YCu4Ge2 (P4_2/mnm) was studied in r2SCAN meta-GGA, where its absorption cross section per unit volume of a small sphere in water from 400 to 700 nm equals 19 μm²/μm³ and its absorption cross section per unit volume of a small sphere in water from 700 to 1350 nm equals 5.6 μm²/μm³.

Within r2SCAN meta-GGA, HfTa2Nb3 (P4/mmm) is found to have an absorption cross section per unit volume of a small sphere in water from 400 to 700 nm of 18 μm²/μm³ and an absorption cross section per unit volume of a small sphere in water from 700 to 1350 nm of 3.6 μm²/μm³.

Sc3Zr2Ag3 (Immm) was studied in r2SCAN meta-GGA, where its absorption cross section per unit volume of a small sphere in water from 400 to 700 nm equals 20 μm²/μm³ and its absorption cross section per unit volume of a small sphere in water from 700 to 1350 nm equals 5.9 μm²/μm³.

ZrNi4Cu (F-43m) was studied in r2SCAN meta-GGA, where its absorption cross section per unit volume of a small sphere in water from 400 to 700 nm equals 16 μm²/μm³ and its absorption cross section per unit volume of a small sphere in water from 700 to 1350 nm equals 3.3 μm²/μm³.

Within r2SCAN meta-GGA, InN (F-43m) is found to have an absorption cross section per unit volume of a small sphere in water from 400 to 700 nm of 7.2 μm²/μm³ and an absorption cross section per unit volume of a small sphere in water from 700 to 1350 nm of 3.7 μm²/μm³.

Within r2SCAN meta-GGA, Y4PdIn12 (Im-3m) is found to have an absorption cross section per unit volume of a small sphere in water from 400 to 700 nm of 13 μm²/μm³ and an absorption cross section per unit volume of a small sphere in water from 700 to 1350 nm of 3.6 μm²/μm³.

Within r2SCAN meta-GGA, Au3GaSn (C2/m) is found to have an absorption cross section per unit volume of a small sphere in water from 400 to 700 nm of 12 μm²/μm³ and an absorption cross section per unit volume of a small sphere in water from 700 to 1350 nm of 2.4 μm²/μm³.

Within r2SCAN meta-GGA, MgAg2Zn6 (Immm) is found to have an absorption cross section per unit volume of a small sphere in water from 400 to 700 nm of 9.8 μm²/μm³ and an absorption cross section per unit volume of a small sphere in water from 700 to 1350 nm of 2.6 μm²/μm³.

Sr2MgPt7P3 (I-4m2) was studied in r2SCAN meta-GGA, where its absorption cross section per unit volume of a small sphere in water from 400 to 700 nm equals 19 μm²/μm³ and its absorption cross section per unit volume of a small sphere in water from 700 to 1350 nm equals 3.9 μm²/μm³.

Within r2SCAN meta-GGA, Zr2TaRu3 (Cmmm) is found to have an absorption cross section per unit volume of a small sphere in water from 400 to 700 nm of 9.2 μm²/μm³ and an absorption cross section per unit volume of a small sphere in water from 700 to 1350 nm of 5.6 μm²/μm³.

VCr2Ni9 (P4/mmm) was studied in r2SCAN meta-GGA, where its absorption cross section per unit volume of a small sphere in water from 400 to 700 nm equals 8.9 μm²/μm³ and its absorption cross section per unit volume of a small sphere in water from 700 to 1350 nm equals 3.1 μm²/μm³.

Within r2SCAN meta-GGA, YIr3Ge2 (P6/mmm) is found to have an absorption cross section per unit volume of a small sphere in water from 400 to 700 nm of 20 μm²/μm³ and an absorption cross section per unit volume of a small sphere in water from 700 to 1350 nm of 2.8 μm²/μm³.